Calculated properties

Calculations on Ba2PbSiSe6 [C2, monoclinic] with r2SCAN (remark: doubtful: the cell and its end members may not have kept one structure) yield a ΔH_mix relative to BaSiSe3 (C2/m) and BaPbSe3 (C2/m) of 35.51 meV/atom.